Calculated properties

compound; space group; theory; result
BiGaPd6Ba2; C2/m, No. 12; r2SCAN; "EFG V_zz (Ba) 2.95 ×10²¹ V/m²; electric field gradient asymmetry η at the barium nucleus 0.19; magnitude of the Ba quadrupole coupling constant 16.8 MHz; highest NQR transition frequency for Ba 8.46 MHz; EFG V_zz (Ga) -13.4 ×10²¹ V/m²; electric field gradient asymmetry η at the gallium nucleus 0.06"
BaSr3Cu2; C2/m; r2SCAN+rVV10; "EFG V_zz (Ba) -4.97 ×10²¹ V/m²; electric field gradient asymmetry η at the barium nucleus 0.51; magnitude of the Ba quadrupole coupling constant 28.3 MHz; highest NQR transition frequency for Ba 14.8 MHz"
BiAg5Mg6; Immm, No. 71; r2SCAN; "EFG V_zz (Bi) -8.15 ×10²¹ V/m²; electric field gradient asymmetry η at the bismuth nucleus 0.07; magnitude of the Bi quadrupole coupling constant 83.2 MHz; highest NQR transition frequency for Bi 13.9 MHz"
PbRbSb; Pnma, No. 62; r2SCAN+rVV10; "EFG V_zz (Sb) -14.1 ×10²¹ V/m²; electric field gradient asymmetry η at the antimony nucleus 0.39; magnitude of the Sb quadrupole coupling constant 185 MHz; highest NQR transition frequency for Sb 54.0 MHz"
Cu2YbSi2; I4/mmm, No. 139; r2SCAN; "EFG V_zz (Cu) -0.87 ×10²¹ V/m²; electric field gradient asymmetry η at the copper nucleus 0.00; magnitude of the Cu quadrupole coupling constant 4.61 MHz; highest NQR transition frequency for Cu 2.30 MHz; EFG V_zz (Si) 1.00 ×10²¹ V/m²; electric field gradient asymmetry η at the silicon nucleus 0.00"
InCuY4; P2_1/m, No. 11; r2SCAN; "EFG V_zz (Cu) 7.04 ×10²¹ V/m²; electric field gradient asymmetry η at the copper nucleus 0.18; magnitude of the Cu quadrupole coupling constant 37.5 MHz; highest NQR transition frequency for Cu 18.8 MHz; EFG V_zz (In) 5.36 ×10²¹ V/m²; electric field gradient asymmetry η at the indium nucleus 0.53"
ScAgTe2; R-3m, No. 166; r2SCAN+rVV10; "EFG V_zz (Ag) -0.44 ×10²¹ V/m²; electric field gradient asymmetry η at the silver nucleus 0.00; EFG V_zz (Sc) -0.28 ×10²¹ V/m²; electric field gradient asymmetry η at the scandium nucleus 0.00; magnitude of the Sc quadrupole coupling constant 1.50 MHz; highest NQR transition frequency for Sc 0.321 MHz"
PuLu2O6; Immm, No. 71; r2SCAN+U; "EFG V_zz (Lu) 7.07 ×10²¹ V/m²; electric field gradient asymmetry η at the lutetium nucleus 0.71; magnitude of the Lu quadrupole coupling constant 596 MHz; highest NQR transition frequency for Lu 121 MHz"